monoclinic P4Pd4Ti3 (Pm, monoclinic); HSE06 hybrid DFT; calculated band gap Eg: 0.00 eV
cubic CaGaScZn (F-43m, cubic); r2SCAN meta-GGA; per-atom electron population of the occupied Ga(4p) states: 3.2; gallium 4p band centre (filled states only, Fermi level at zero): -1.82 eV
rhombohedral InSb2Te4 (R-3m, rhombohedral); r2SCAN+rVV10; stiffness coefficient c11: 64.0 GPa; stiffness coefficient c12: 32.2 GPa; stiffness coefficient c13: 24.7 GPa; stiffness coefficient c33: 37.6 GPa; stiffness coefficient c44: 20.3 GPa; stiffness coefficient c14: 10.5 GPa
orthorhombic CaF8Mg2Zn (Cmmm, orthorhombic); r2SCAN meta-GGA; square root of the a-axis mean-square displacement of Zn at 298 K: 0.086 angstrom; rms displacement of Zn along the b axis at 298 K: 0.093 angstrom; 298 K rms displacement ⟨u_c²⟩^(1/2) of zinc atoms: 0.075 angstrom; square root of the a-axis mean-square displacement of F at 298 K: 0.112 angstrom; rms displacement of F along the b axis at 298 K: 0.119 angstrom; 298 K rms displacement ⟨u_c²⟩^(1/2) of fluorine atoms: 0.095 angstrom
trigonal Br9Ca2CdCs3 (P-3m1, trigonal); r2SCAN+rVV10; formation energy: -1.99 eV per atom
orthorhombic C2SiV4 (130) surface (Cmcm, orthorhombic); r2SCAN meta-GGA; vacuum work function: 4.47 eV
VNi3Pt (Cm); r2SCAN meta-GGA; magnetic moment per atom: 0.21 μ_B/atom
tetragonal ordered Si0.125Ge0.875 (P-4m2, tetragonal), -1.5% uniaxial strain along [001]; Tersoff (force field); total energy per atom referenced to zero strain: 1.800 meV/atom; σ (uniaxial, tension positive): -1.713 GPa
orthorhombic Be3CdS3Se (Pmm2, orthorhombic), +3% uniaxial strain along [100], other dimensions held; r2SCAN meta-GGA; frequency of the lowest Γ-point optical mode (negative values denote imaginary frequencies): 69.27 cm-1
triclinic Cu2S3SeSnZn (P1, triclinic), Sb_Sn, in the growth that favours it most; r2SCAN with HSE06 band edges; ΔEf(q = +1) with the Fermi energy at the VBM: 0.35 eV; ΔEf(q = 0) with the Fermi energy at the VBM: 0.97 eV; ΔEf(q = -1) with the Fermi energy at the VBM: 2.02 eV
scheelite LuNbO4, +0.5% biaxial strain in the (001) plane; r2SCAN meta-GGA; frequency of the lowest Γ-point optical mode (negative values denote imaginary frequencies): 108.2 cm-1; mean high-frequency relative permittivity: 4.579; long-wavelength index of refraction (isotropic average): 2.140; birefringence n∥ − n⊥ relative to the optic axis: -0.082
orthorhombic AsBiSr2Zn (Cmc21, orthorhombic); PET-OMat-S+D3(BJ) (machine-learned potential); average volume per atom: 30.1 Å^3/atom
orthorhombic C10H6As4Se4 (Fmmm, orthorhombic); r2SCAN+D3(BJ)-ATM; formation energy: 0.32 eV per atom
TiPdAuGa (F-43m), 197Au Mössbauer spectrum; r2SCAN meta-GGA; quadrupole splitting ΔEQ of Au: 0.00 mm/s
rhombohedral COS (R3m, rhombohedral); HSE06+D3; average volume per atom: 22.9 Å^3/atom
monoclinic BiFeNiS2Sb (001) surface (P21, monoclinic); RPBE; E_ads(H) from RPBE: 0.19 eV
monoclinic Ag2In2Se3Te (110) surface (C2, monoclinic), top layer Ag, then Se, from the bulk band edges; HSE06 hybrid DFT; valence band maximum below the vacuum level: 5.86 eV
tetragonal Bi2INdO4 (P4/mmm, tetragonal), Mg_Nd, in the growth that favours it most; r2SCAN with HSE06 band edges (remark: further charges may be stable); defect formation enthalpy with the Fermi energy at midgap: 1.87 eV
orthorhombic Ba4Cu6O13Y2 (Fmmm, orthorhombic); r2SCAN meta-GGA; stiffness coefficient c11: 243 GPa; stiffness coefficient c12: 112 GPa; stiffness coefficient c13: 59.5 GPa; stiffness coefficient c22: 230 GPa; stiffness coefficient c23: 53.8 GPa; stiffness coefficient c33: 129 GPa
Sn2S3(001)/SnO2(110); r2SCAN+rVV10; ideal work of separation (W_sep): 0.47 J/m2; smallest cross-interface atomic separation: 2.18 angstrom; interface dipole Δ: -0.82 eV
Hf5ZnSb3 (P63/mcm); PBEsol + SOC; electron–phonon mass-enhancement parameter λ: 0.26; percentage of the electron-phonon coupling constant λ from the three lowest branches: 10 %; superconducting transition temperature: 0.00 K; superconducting Tc from anisotropic theory: 0.00 K; electronic heat capacity coefficient renormalised by electron-phonon coupling: 11 mJ/(K² mol of formula units); N_↑(EF) + N_↓(EF): 0.42 per eV per atom
tetragonal Ba2O4Ti (I4/mmm, tetragonal); HSE06 hybrid DFT; calculated smallest valence-to-conduction band separation at the same k-point: 3.47 eV; calculated SOC-corrected band gap: 3.29 eV
rhombohedral IrMg3O6 (R-3, rhombohedral); r2SCAN meta-GGA; 298 K rms displacement ⟨u_c²⟩^(1/2) of magnesium atoms: 0.077 angstrom; root mean square atomic displacement (Mg, ⊥ c, 298 K): 0.075 angstrom; 298 K rms displacement ⟨u_c²⟩^(1/2) of iridium atoms: 0.056 angstrom; root mean square atomic displacement (Ir, ⊥ c, 298 K): 0.055 angstrom; 298 K rms displacement ⟨u_c²⟩^(1/2) of oxygen atoms: 0.079 angstrom; root mean square atomic displacement (O, ⊥ c, 298 K): 0.076 angstrom
orthorhombic BiMg6Zr (Amm2, orthorhombic); r2SCAN meta-GGA; first-neighbor distance r(Mg–Mg): 3.00 angstrom; minimum magnesium–bismuth bond distance d_min: 3.05 angstrom; minimum magnesium–zirconium bond distance d_min: 3.05 angstrom